{"formula": "Fe2O(SO4)2·7H2O", "sg": "P-1, No. 2", "xc": "r2SCAN+U+rVV10", "pressure coefficient of the band gap dE_g/dP [meV/GPa]": -31.4, "calculated volumetric deformation potential of the energy gap [eV]": 0.72, "volume dependence of the magnetic moment, ∂ln m/∂ln V": -0.01, "bulk modulus (K) [GPa]": 23.0}
{"formula": "K2ZrAs2S6", "sg": "P-3, No. 147", "xc": "r2SCAN+rVV10", "pressure coefficient of the band gap dE_g/dP [meV/GPa]": 4.8, "calculated volumetric deformation potential of the energy gap [eV]": -0.16, "calculated volume deformation potential of the minimum direct band gap [eV]": -0.36, "bulk modulus (K) [GPa]": 33.5}